* intermetallic NbMo3 in Fm-3m, No. 225: phonons alone in r2SCAN, at 300 K r2SCAN electron mean free path at 300 K, including any spin-orbit correction 13.9 nm, r2SCAN electron-phonon resistivity at 300 K, SOC-corrected where applicable 5.71 μΩ·cm
* vanadium aluminum carbide (V3Al2C) in P4_132, No. 213: phonons alone in r2SCAN, at 300 K r2SCAN electron mean free path at 300 K, including any spin-orbit correction 2.7 nm, r2SCAN electron-phonon resistivity at 300 K, SOC-corrected where applicable 96.74 μΩ·cm
* zirconium tantalum boride (ZrTaB4) in Immm, No. 71: the Boltzmann equation for a metal (on r2SCAN's electron-phonon coupling, with PBEsol's spin-orbit correction) r2SCAN electron mean free path at 300 K, including any spin-orbit correction 13.1 nm, resistivity due to electron-phonon scattering at 300 K 7.52 μΩ·cm, r2SCAN resistivity of a square wire of width 8 nm at 300 K, including any spin-orbit correction 17.8 μΩ·cm, Drude relaxation time at 300 K (r2SCAN, with any spin-orbit correction) 12.9 fs, ρ_max/ρ_min over directions (r2SCAN, SOC-corrected where applicable) 1.20, phonon-limited resistivity at 300 K along the most conductive direction (r2SCAN, with any spin-orbit correction) 6.85 μΩ·cm
* intermetallic Th3Au in Cmcm, No. 63: the Boltzmann equation for a metal (on r2SCAN's electron-phonon coupling, with PBEsol's spin-orbit correction) r2SCAN electron mean free path at 300 K, including any spin-orbit correction 3.0 nm, resistivity due to electron-phonon scattering at 300 K 62.82 μΩ·cm, r2SCAN resistivity of a square wire of width 8 nm at 300 K, including any spin-orbit correction 53.7 μΩ·cm, Drude relaxation time at 300 K (r2SCAN, with any spin-orbit correction) 7.2 fs, ρ_max/ρ_min over directions (r2SCAN, SOC-corrected where applicable) 2.18, phonon-limited resistivity at 300 K along the most conductive direction (r2SCAN, with any spin-orbit correction) 41.68 μΩ·cm
* palladium cadmium boride (Pd6Cd2B) in Fm-3m, No. 225: phonons alone in r2SCAN, at 300 K r2SCAN electron mean free path at 300 K, including any spin-orbit correction 27.0 nm, resistivity due to electron-phonon scattering at 300 K 6.34 μΩ·cm
* SrIrIn4 in Pmma: the Boltzmann equation for a metal (on r2SCAN's electron-phonon coupling, with PBEsol's spin-orbit correction) r2SCAN electron mean free path at 300 K, including any spin-orbit correction 13.1 nm, r2SCAN electron-phonon resistivity at 300 K, SOC-corrected where applicable 27.26 μΩ·cm, r2SCAN resistivity of a square wire of width 8 nm at 300 K, including any spin-orbit correction 32.5 μΩ·cm, Drude relaxation time at 300 K (r2SCAN, with any spin-orbit correction) 17.8 fs, ratio of the resistivity along the least conductive direction to that along the most conductive 2.80, electron-phonon resistivity at 300 K along the direction of highest conductivity 16.86 μΩ·cm
* Y2SnSe in Cmcm: the Boltzmann equation for a metal (on r2SCAN's electron-phonon coupling, with PBEsol's spin-orbit correction) r2SCAN electron mean free path at 300 K, including any spin-orbit correction 4.9 nm, resistivity due to electron-phonon scattering at 300 K 65.73 μΩ·cm, r2SCAN resistivity of a square wire of width 8 nm at 300 K, including any spin-orbit correction 63.6 μΩ·cm, Drude relaxation time at 300 K (r2SCAN, with any spin-orbit correction) 9.4 fs, ρ_max/ρ_min over directions (r2SCAN, SOC-corrected where applicable) 2.14, phonon-limited resistivity at 300 K along the most conductive direction (r2SCAN, with any spin-orbit correction) 45.77 μΩ·cm